Simulation summary

Formula	Symmetry	System	Theory	Remark	Result
hafnium platinum sulfide (Hf3PtS8)	-	Pt_Hf⁰ (site 1 of 2) in a sheet, 36-atom host supercell	r2SCAN meta-GGA	-	ionization energy 6.58 eV
Zn2SeS(112) surface	P-4m2	-	r2SCAN meta-GGA	-	surface ionization energy 6.10 eV
indium fluoride (In2F3)	C2/m	(110)-oriented surface, F-terminated, with In beneath, from the bulk band edges	r2SCAN meta-GGA	-	surface ionization energy 4.96 eV
barium copper scandium sulfide (BaCuScS3)	Cmcm	(011)-oriented surface, Cu-terminated, with 2 S beneath, from the bulk band edges	HSE06 hybrid DFT	-	surface ionization energy 5.65 eV
MgMn(CO3)2	R-3	(10-11) surface, ending in half a plane of MgO2 over CO, from the bulk band edges	HSE06 hybrid DFT	-	surface ionization energy 6.88 eV
Cs2(O2)Br(11-1) surface	C2/m	-	r2SCAN+rVV10	-	surface ionization energy 3.80 eV
In2ZrSe3	P21/m	(10-1) surface	r2SCAN meta-GGA	-	surface ionization energy 4.81 eV
sodium cuprate(III)	Cmcm	(110)-oriented surface	r2SCAN+U+rVV10	-	surface ionization energy 4.93 eV
Mg3PdO2(BO3)2	C2/m	(111) surface, ending in O over half a plane of Mg2B2, 2 O, O and MgPd, from the bulk band edges	r2SCAN meta-GGA	-	surface ionization energy 7.03 eV
Pr6N3S4Br	Pnma	(102) surface, ending in S over 2 Pr, from the bulk band edges	r2SCAN meta-GGA	4f levels left out	surface ionization energy 4.57 eV
Ba2CaTeO6(110) surface	Fm-3m	terminated by 2 O, with Ba2CaTeO2 beneath, from the bulk band edges	HSE06 hybrid DFT	-	surface ionization energy 6.77 eV
WP3O9(10-1) surface	Cc	O-terminated, with O, O and W beneath, from the bulk band edges	HSE06 hybrid DFT	-	surface ionization energy 7.50 eV
SrSn(PO4)2(311) surface	C2/c	terminated by half a layer of O, with half a layer of O and O beneath, from the bulk band edges	HSE06 hybrid DFT	-	surface ionization energy 9.12 eV
CuTi2O2(PO4)2(100) surface	P2_1/c	terminated by half a layer of Cu, with O beneath, from the bulk band edges	r2SCAN meta-GGA	-	surface ionization energy 7.70 eV
barium cuprate(010) surface	Cmcm	O-terminated, with Ba beneath, from the bulk band edges	HSE06 hybrid DFT	-	surface ionization energy 3.73 eV
magnesium mercury telluride (MgHg4Te5)	I-4m2	(100)-oriented surface, MgHg4Te5-terminated, with MgHg4Te5 beneath, from the bulk band edges	HSE06 hybrid DFT	-	surface ionization energy 5.40 eV